r2SCAN shifted to the HSE06 gap run on BeNa2B2O5 in C2/c finished: refractive index (589 nm, 38° from c) = 1.50, principal refractive index at 589 nm (28° from a) = 1.57, refractive index for 589 nm light polarised parallel to the b-axis = 1.58
r2SCAN+U+rVV10 shifted to the HSE06 gap run on MoNaKBr6 in P-31c finished: refractive index at 589 nm (E ⊥ c) = 2.09, refractive index at 589 nm for light polarized along c = 2.02